Computed values

According to r2SCAN, AgCO2 (P21/c) has a mean electron mass of 3.70 electron masses.
According to r2SCAN, Pb2PtPuO6 (C2/m) has a mean electron mass of 9.80 electron masses.
At the r²SCAN+rVV10 level, Rb4Al2S5 (Pna21) shows a mean electron mass of 0.35 electron masses.
According to r2SCAN, monoclinic AlGaLa2O6 (C2/m) has a mean electron mass of 0.75 electron masses.
At the r2SCAN level, monoclinic MgNaCsO2 (C2/c) shows a mean electron mass of 0.36 electron masses.
At the SCAN level, hexagonal ScFrTe2 (P63/mmc) shows a mean electron mass of 0.59 electron masses.
At the r2SCAN level, Tl2PbP2O7 (R32) shows a mean electron mass of 0.67 electron masses.
At the r²SCAN+rVV10 level, hexagonal YRbSeS (P63mc) shows a mean electron mass of 0.58 electron masses.
According to PBEsol, rhombohedral Sc2Mg3O6 (R3m) has a mean electron mass of 0.79 electron masses.
According to r²SCAN+U, hexagonal Co3Zn2O8 (P63mc) has a mean electron mass of 11.00 electron masses.
According to r2SCAN, rhombohedral SrPuB2O6 (R-3) has a mean electron mass of 45.00 electron masses.
According to r²SCAN+rVV10, rhombohedral RbBrCl2 (R-3m) has a mean electron mass of 1.30 electron masses.
According to r2SCAN, Ta2TeO8 (C2/m) has a mean electron mass of 0.85 electron masses.
At the PBEsol level, rhombohedral SrMgNF (R3m) shows a mean electron mass of 0.34 electron masses.
Experimentally, unstrained InP (F-43m) has an electron mass of 0.077 m_e (conductivity). At the r2SCAN level, zinc blende indium phosphide (F-43m) ([001], [110] shear strain component = +4.5%) shows a mean electron mass of 0.07 electron masses.
At the r²SCAN+rVV10 level, monoclinic ordered Y2Te0.5Se2.5 (C2/m) shows a mean electron mass of 0.37 electron masses.